DFT results

Q: What does band alignment (HSE06, as a correction to r²SCAN+rVV10) give for a (11-20)-oriented surface of InAlS3 (P6_1, no. 169)?
A: The HSE06 limiting barrier height for carriers from CdTe is 0.53 eV, the HSE06 hole injection barrier from CdTe at the lowest-energy surface is 1.37 eV and the electron injection barrier from CdTe at the most stable face (HSE06) is 0.53 eV.